Calculated properties

monoclinic CrAl2FeO6 (Pc) / r2SCAN+U / conventional cell volume: 184.2 Å³ / number of atoms in the cell: 20
orthorhombic Hg2Sr (Cmmm) / PET-OMAD-S (machine-learned potential) (remark: doubtful: the cell's symmetry or starting geometry may have kept it from a lower structure) / volume of the unit cell: 163.6 Å³ / number of atoms in the cell: 6 / volume per atom: 27.27 Å³
FeAl (Pm-3m) / LDA / cell volume (2 atoms): 22.20 Å³
monoclinic AlIn2F6 (C2/m) / PET-MAD-S 1.6 (machine-learned potential) / unit cell volume (Z = 2): 247.8 Å³
rhombohedral In5NAs4 (R3m) / GFN1-xTB (tight binding) / unit cell volume (hexagonal axes): 759.5 Å³ / number of formula units Z: 3
CoAg2Al2 (I4mm) / PET-OMat-S (machine-learned potential) / unit cell volume (Z = 2): 150.4 Å³
cubic ZnFe (Pm-3m) / PBEsol / volume of the unit cell (2 atoms): 23.85 Å³
tetragonal PbRbCl3 (P4/mbm) / r2SCAN+rVV10 / volume of the unit cell (20 atoms): 572.0 Å³ / volume per atom: 28.60 Å³
tetragonal NbCsO3 (P4mm) / SCAN / cell volume V (Z = 1): 88.94 Å³
CuBiO2 (C2/m) / HSE06 / volume of the unit cell (16 atoms): 283.3 Å³ / volume per atom: 17.71 Å³
rhombohedral NiTe (R3m) / r²SCAN / conventional cell volume (hexagonal axes, Z = 9): 344.2 Å³
tetragonal InGeTe2 (P4/mmm) / PBEsol / cell volume (Z = 1): 109.3 Å³
TiO2-B / PBE / conventional cell volume (24 atoms): 292.8 Å³
rhombohedral InTl2NaI6 (R3) / r2SCAN+rVV10 / cell volume (hexagonal axes): 1194 Å³ / number of atoms in the cell: 30
monoclinic La2PoI4 (C2/m) / r²SCAN / unit-cell volume (14 atoms): 556.6 Å³
Ta3VO8 (C222) / PBEsol (remark: doubtful) / cell volume V: 272.8 Å³ / number of formula units Z: 2
monoclinic Ta2NaSe6 (C2/m) / r²SCAN / conventional cell volume (Z = 4): 965.5 Å³ / volume per atom: 26.82 Å³
tetragonal Au2Er (I4/mmm) / r²SCAN / conventional cell volume: 121.3 Å³ / number of atoms in the cell: 6
monoclinic ZrHfY4Si2O14 (Cm) / SevenNet-l3i5 (machine-learned potential) / unit cell volume: 659.8 Å³ / number of formula units Z: 2 / volume per atom: 15.00 Å³
CrB-type NbB (Cmcm) / rev-vdW-DF2 / unit cell volume: 91.04 Å³ / number of atoms in the cell: 8
trigonal SnPtHf6 (P-3) / PET-OMat-S (machine-learned potential) / cell volume V: 498.8 Å³ / number of formula units Z: 3
monoclinic ScFe2SbS5 (C2/m) / r2SCAN+rVV10 / volume of the unit cell: 781.6 Å³ / number of atoms in the cell: 36
NiPtSb2 (P-3m1) / PBEsol / unit cell volume (Z = 1): 74.76 Å³
trigonal Ti9Ge2N8 (P-3m1) / r²SCAN / cell volume V (Z = 1): 201.8 Å³
cubic Cd3Pd (Pm-3m) / MACE-MPA-0 (machine-learned potential) / unit cell volume: 77.21 Å³ / number of formula units Z: 1
trigonal ZnCdS2 (P3m1) / PET-OMAD-S (machine-learned potential) / unit cell volume: 175.3 Å³ / number of atoms in the cell: 8
SmRh3B (Pm-3m) / r²SCAN / volume of the conventional unit cell: 74.30 Å³ / number of atoms in the cell: 5 / volume per atom: 14.86 Å³
monoclinic Hf4CNCl4 (P2/m) / r2SCAN+rVV10 / unit cell volume (Z = 1): 174.7 Å³ / volume per atom: 17.47 Å³
trigonal Cu3KS2 (P-3m1) / r2SCAN+rVV10 / unit cell volume (6 atoms): 134.0 Å³ / volume per atom: 22.33 Å³
monoclinic Ag2CO3 (P21/m) / PBEsol / unit cell volume: 148.0 Å³ / number of atoms in the cell: 12
tetragonal BiSn3Ni4Ba2 (P-4m2) / LDA / unit cell volume (10 atoms): 212.7 Å³ / volume per atom: 21.27 Å³
monoclinic WMgO4 / HSE06 / conventional cell volume (12 atoms): 131.2 Å³